First-principles data

Within SevenNet-0 (machine-learned potential), BaCa2InO4F (space group I4/mcm, no. 140) is found to have a unit cell volume of 552.0 Å³ and a number of atoms in the cell of 36.
Ta2Mo2O11 (space group R-3m, no. 166) was studied in PBE+D3(BJ), where its unit cell volume (hexagonal axes) equals 706.6 Å³ and its number of atoms in the cell equals 45.
CsBiO2 (space group C2/c, no. 15) was studied in DFT (r2SCAN), where its unit cell volume (16 atoms) equals 393.1 Å³.
Within DFT (r2SCAN), InSnBi (space group P-43m, no. 215) is found to have a unit cell volume (Z = 4) of 383.1 Å³.
NiTa2O6 (space group P42/mnm) was studied in PBE+U, where its unit cell volume equals 210.6 Å³, its number of atoms in the cell equals 18 and its volume per atom equals 11.70 Å³.
Bi2NiO5 (space group P-1) was studied in r2SCAN+U+rVV10, where its unit cell volume equals 192.8 Å³ and its number of atoms in the cell equals 16.
Within r2SCAN+D3(BJ), molybdenum oxide tetrachloride (space group I4, no. 79) is found to have a unit cell volume (Z = 2) of 280.0 Å³ and a volume per atom of 23.34 Å³.
NaAlTi2O6 (space group P-3) was studied in DFT (r2SCAN), where its unit cell volume (20 atoms) equals 216.6 Å³ and its volume per atom equals 10.83 Å³.
Within rev-vdW-DF2, dibasic lead sulfate (Pb3SO6) (space group P21/m, no. 11) is found to have a unit cell volume of 330.6 Å³, a number of atoms in the cell of 20 and a volume per atom of 16.53 Å³.
germanium(II) telluride (space group P63/mmc, no. 194) was studied in PET-OMAD-S (machine-learned potential), where its unit cell volume equals 104.6 Å³ and its number of atoms in the cell equals 4.
Within DFT-PBEsol, LaCu2Ga3 (space group P6/mmm, no. 191) is found to have a unit cell volume (6 atoms) of 101.4 Å³.
Co2Ni2CuAl5 (space group P2/m, no. 10) was studied in DFT-PBEsol, where its unit cell volume equals 117.7 Å³ and its number of atoms in the cell equals 10.
YMo2N5 (space group C2, no. 5) was studied in DFT (r2SCAN), where its unit cell volume equals 521.9 Å³ and its number of formula units Z equals 4.
Cs2KCu2F7 (space group I4/mmm, no. 139) was studied in DFT (r2SCAN), where its unit cell volume (Z = 2) equals 391.0 Å³ and its volume per atom equals 16.29 Å³.
KBaI3 (space group P4/mbm, no. 127) was studied in PW91, where its unit cell volume equals 554.9 Å³, its number of formula units Z equals 2 and its volume per atom equals 55.49 Å³.
Within DFT (r2SCAN), Ca2IrPdP2 (space group Pmc21, no. 26) is found to have a unit cell volume of 235.2 Å³ and a number of formula units Z of 2.
Within r2SCAN+U, Ba4GdCo3O12 (space group Cm, no. 8) is found to have a unit cell volume of 547.6 Å³ and a number of atoms in the cell of 40.
Within DFT (r2SCAN), Mg2InTi3S8 (space group R-3m) is found to have a unit cell volume (hexagonal axes, 42 atoms) of 866.5 Å³.
Within DFT-PBEsol, BaAgB3O6 (space group C2221) is found to have a unit cell volume of 564.5 Å³ and a number of atoms in the cell of 44.
Within DFT (r2SCAN), TlBi16Sc15O48 (space group R3) is found to have a unit cell volume (hexagonal axes, Z = 3) of 3336 Å³.
rock-salt ScS (space group Fm-3m) was studied in DFT (r2SCAN), where its unit cell volume equals 141.3 Å³ and its number of formula units Z equals 4.
Within r2SCAN+rVV10, Ge2S3Se (space group Pm) is found to have a unit cell volume of 123.9 Å³ and a number of formula units Z of 1.
Sc2GaP (space group R-3m) was studied in DFT-PBEsol, where its unit cell volume (hexagonal axes, Z = 3) equals 233.0 Å³.
IrPd (space group I41/amd, no. 141) was studied in DFT (LDA), where its unit cell volume equals 111.9 Å³, its number of formula units Z equals 4 and its volume per atom equals 13.98 Å³.
LiPdGaF6 (space group P-31c, no. 163) was studied in DFT-PBEsol, where its unit cell volume equals 204.7 Å³ and its number of formula units Z equals 2.
Within DFT-PBEsol, ordered Mg0.5Zn0.5S0.5Se0.5 (space group R3m, no. 160) is found to have a unit cell volume (hexagonal axes) of 270.3 Å³ and a number of atoms in the cell of 12.
Be4Te3Se (space group Pmn21) was studied in hybrid DFT (HSE06), where its unit cell volume equals 334.7 Å³ and its number of formula units Z equals 2.
Sn4SiS4Se6 (space group P3m1, no. 156) was studied in rVV10, where its unit cell volume equals 370.3 Å³, its number of formula units Z equals 1 and its volume per atom equals 24.68 Å³.
Within hybrid DFT (HSE06), HfTaSi (space group P4/nmm, no. 129) is found to have a unit cell volume of 106.6 Å³ and a number of formula units Z of 2.
Li2RhAl (space group F-43m, no. 216) was studied in rSCAN, where its unit cell volume equals 213.3 Å³ and its number of formula units Z equals 4.
Mn6RhSi (space group Fm-3m, no. 225) was studied in DFT (r2SCAN), where its unit cell volume equals 428.5 Å³, its number of atoms in the cell equals 32 and its volume per atom equals 13.39 Å³.
Zr13Fe2 (space group P-1, no. 2) was studied in DFT (r2SCAN), where its unit cell volume (15 atoms) equals 323.1 Å³ and its volume per atom equals 21.54 Å³.